{"formula": "C6 F2 Rb3", "sg": "P3̄m1, no. 164", "xc": "r²SCAN", "ΔR between polarizations at 633 nm [points]": 78, "imaginary part of the interband dielectric function averaged over 800–2500 nm": 0.3, "volume-normalized absorption cross-section of a small spherical particle in water, averaged over λ = 700–1350 nm [μm² per μm³]": 43.6, "volume-normalized absorption cross-section of a small spherical particle in water, averaged over λ = 400–700 nm [μm² per μm³]": 8.8}
{"formula": "Mg2AgIn2", "sg": "Amm2", "xc": "r²SCAN", "bulk resistivity times mean free path along the axis where the product is largest [×10⁻¹⁶ Ω m²]": 11.6}
{"formula": "C6H12N2PdS4", "sg": "P-1", "case": "at 4.5 GPa", "xc": "rev-vdW-DF2", "hole effective mass (harmonic mean over directions) [mₑ]": 2.083}
{"formula": "low-temperature Ru₂Ge₃", "xc": "r²SCAN", "Frohlich constant for electrons": 1.15, "binding energy of the electron polaron [meV]": 29, "polaron effective mass m*p (electron) [mₑ]": 2.6, "Frohlich coupling strength for holes": 0.361, "h⁺ polaron binding energy [meV]": 9.1, "hole polaron effective mass [mₑ]": 0.26}